Calculated properties

tetragonal ordered CaIn0.2Ga0.8 [P4/mmm] / r2SCAN meta-GGA / bulk modulus: 41 GPa
chalcopyrite AgFeSe2 / r2SCAN meta-GGA / bulk modulus: 57 GPa
orthorhombic LiC5 [Cmmm] / r2SCAN meta-GGA / bulk modulus: 151 GPa
tetragonal ScHf2Ni9 [P4/mmm] / r2SCAN meta-GGA / bulk modulus: 185 GPa
monoclinic BiSc6Se5 [C2/m] / r2SCAN meta-GGA / bulk modulus: 82 GPa
orthorhombic EuIrIn4 [Cmcm] / r2SCAN meta-GGA / bulk modulus: 69 GPa
orthorhombic rubidium peroxide [Immm] / r2SCAN meta-GGA / bulk modulus: 30 GPa
tetragonal TiPd5Zn [P4/mmm] / HSE06 hybrid DFT / bulk modulus: 147 GPa
cubic Ag3BiO4 [P-43n] / r2SCAN meta-GGA / bulk modulus: 115 GPa
tetragonal Ta4WIr5 [P4/mmm] / r2SCAN meta-GGA / bulk modulus: 308 GPa
tetragonal K2TiCl5 [P4/mmm] / MACE-MPA-0 (machine-learned potential) / bulk modulus: 15 GPa
orthorhombic iridium ditelluride [Pnma] / r2SCAN meta-GGA / bulk modulus: 82 GPa [experimental value: IrTe2 (P-3m1): bulk modulus = 126 GPa]